DFT results

Q: What does DFT-PBEsol give for cubic K2HfRuO6 (Fm-3m) (remark: doubtful)?
A: The lowest ω_opt(Γ) (< 0 if imaginary) is 155.1 cm⁻¹.

Task: estimate the DFT (r2SCAN) result for orthorhombic Pt2GaSi (Pmmn).
Answer: mean Bader basin volume V_Bader of Pt 20.9 Å³, mean Bader basin volume V_Bader of Ga 13.3 Å³ and mean Bader basin volume V_Bader of Si 10.2 Å³

Task: estimate the DFT (r2SCAN) result for cubic KMgH3 (Pm-3m).
Answer: √⟨u²⟩ per Cartesian component for K at 298 K 0.111 Å, √⟨u²⟩ per Cartesian component for Mg at 298 K 0.092 Å and √⟨u²⟩ per Cartesian component for H at 298 K 0.161 Å

Q: What does DFT (r2SCAN) give for LuNbO4 (P2/c) (at 300 K)?
A: The a-axis lattice thermal conductivity is 6.0 W m-1 K-1, the LTC along the b-axis is 4.5 W m-1 K-1 and the κ_ph ∥ c is 6.5 W m-1 K-1.

Task: estimate the r²SCAN with HSE06 band edges result for Sc3Si5 on InGaAs2(001) (remark: this method failed a lab check: a barrier's change between two contacts on one III–V crystal; this method failed a lab check: a barrier's change between two nitrides or other such compounds on Si or Ge).
Answer: Schottky barrier height for electrons -0.23 eV and Schottky barrier height for holes 0.75 eV

Task: estimate the DFT-PBEsol result for rhombohedral CdHg3S3Te (R3m).
Answer: C44 12.53 GPa, frequency of the highest optical mode at Γ in the computed cell 256.2 cm⁻¹, Poisson's ratio ν_H in the Hill approximation 0.377, aggregate compressional wave velocity V_P 3.203 km s⁻¹, transverse wave speed c_T in a polycrystalline solid 1.422 km s⁻¹ and Debye temperature derived from elastic moduli 158.6 K

Q: What does r²SCAN+rVV10 give for a random alloy of In0.636Sb0.364P (F-43m) (remark: The cell didn't keep the structure that is given, since its atoms moved up to 1.6 Å from their sites, so its values are those of a distorted form)?
A: The formation energy per atom is 0.0 eV/atom.

Q: What does DFT (LDA) give for wurtzite-stannite Cu2MgSiS4?
A: The formation energy per atom is -0.8 eV/atom.